Computed values

With SCAN, we obtain for A15 Nb3Ge (space group Pm-3n) a unit-cell volume of 135.1 Å³, a number of atoms in the cell of 8 and a volume per atom of 16.89 Å³. With vdW-DF3-opt1, we obtain for AlMo (space group Pmma, no. 51) a unit-cell volume (4 atoms) of 60.72 Å³ and a volume per atom of 15.18 Å³. With DFT (PBEsol), we obtain for ordered SnS0.5Se0.5 (space group P21/c, no. 14) a unit-cell volume (16 atoms) of 394.3 Å³ and a volume per atom of 24.64 Å³. Calculations on orthorhombic Ge2Mo with PET-OMAD-S (machine-learned potential) yield a unit-cell volume (12 atoms) of 185.3 Å³. Calculations on BiBr2S2Sb (space group P-1, no. 2) with r²SCAN+D3(BJ) yield a unit-cell volume of 331.9 Å³ and a number of formula units Z of 2. Calculations on Al2InN2Sb (space group Cm, no. 8) with hybrid DFT (HSE06) yield a unit-cell volume (Z = 2) of 218.1 Å³ and a volume per atom of 18.17 Å³. Calculations on NaB15 (space group Imma) with revPBE yield a unit-cell volume of 514.6 Å³ and a number of atoms in the cell of 64. With r²SCAN+D3(BJ), we obtain for In2S3Se3Y2 (space group Cm, no. 8) a unit-cell volume of 540.5 Å³ and a number of formula units Z of 2.